DFT results

Fm$\bar{3}$m Cu(111)/R$\bar{3}$m MgB$_{9}$N(0001) junction / r²SCAN+rVV10 / shortest distance across 2.09 Å / interface dipole 0.305 eV
Cmmm Nb$_{5}$B$_{6}$(010)/I4/mmm CsAuCl$_{3}$(001) junction / r²SCAN+rVV10 / shortest distance across 2.37 Å / interface dipole -0.111 eV
P3$_{2}$21 SiO$_{2}$(01$\bar{1}$1)/F$\bar{4}$3m CdSe(110) junction / r²SCAN+rVV10 / shortest distance across 2.11 Å
P6/mmm YSi$_{2}$(10$\bar{1}$1)/Pnma LaFeO$_{3}$(100) junction / r²SCAN+rVV10 / shortest distance across 1.71 Å / interface dipole 0.11 eV